Calculated properties

Within HSE06+SOC, conduction electrons in zinc tungsten oxide (ZnWO₄) (C2/c) is found to have a highest power factor over relaxation time (300 K) of 9.5 ×10¹⁰ W/(m K² s), a highest power factor over relaxation time (600 K) of 23 ×10¹⁰ W/(m K² s) and a highest power factor over relaxation time (900 K) of 30 ×10¹⁰ W/(m K² s).
Within r2SCAN meta-GGA, AsMgPSi (Cc) is found to have a band edge's slope at 300 K (conduction edge at a fixed lattice) of -0.11 meV/K, a band edge's zero point shift (conduction edge at a fixed lattice) of -32 meV and a band edge's shift at 300 K (conduction edge at a fixed lattice) of -52 meV.
Within HSE06 hybrid DFT, AsCdLaO (P4/nmm) is found to have a calculated band gap of 1.84 eV.
Within r2SCAN+U shifted to the HSE06 gap, yttrium cobalt oxide (Y₂Co₂O₇) (R3̄) is found to have a refractive index at 589 nm (across c) of 3.46 and a refractive index at 589 nm (along c) of 3.49.
Within r2SCAN meta-GGA, a (001)-oriented NOSc₂ surface (C2/c) (11.1 Å thick film) is found to have a work function of 1.60 eV.
Within r2SCAN meta-GGA, the Ba-Ir-Zn-Sn compound Ba₂Ir₃ZnSn₄ (P4̄m2) is found to have a states at Fermi level with spin-orbit coupling of 0.68 per eV per atom.
Within r2SCAN+rVV10 with HSE06 band edges, a N_Se center in strontium indium selenide (SrIn₂Se₄) (Fddd) (32h site at (0.01, 0.0, 0.16), under the most favorable growth conditions for the defect) is found to have a formation energy with Fermi level at valence band top (charge +2) of 2.71 eV, a formation energy with Fermi level at valence band top (charge 0) of 3.26 eV and a formation energy with Fermi level at valence band top (charge -1) of 4.13 eV.
Within r2SCAN meta-GGA, monoclinic Gd₂O₁₂W₃ is found to have a highest phonon frequency of 973 cm-1, a highest longitudinal phonon frequency at gamma of 973 cm-1, a mean phonon frequency of 378 cm-1, a Debye temperature of the mean phonon frequency of 725 K, a widest phonon gap of 112 cm-1 and a zero point energy of 70.3 meV/atom.